Computed values

rVV10 run on YHSe2 in Pmn21 finished: conventional cell volume (Z = 2) = 195.7 Å³
r2SCAN+rVV10 run on triclinic Br9 Os1 S1 in P1 finished: conventional cell volume (11 atoms) = 351.2 Å³
rev-vdW-DF2 run on Sn5Se6 in R-3m finished: conventional cell volume (hexagonal axes, Z = 3) = 888.2 Å³
DFT-r2SCAN run on Ba5IrAu2 in C2/c finished: conventional cell volume (32 atoms) = 1264 Å³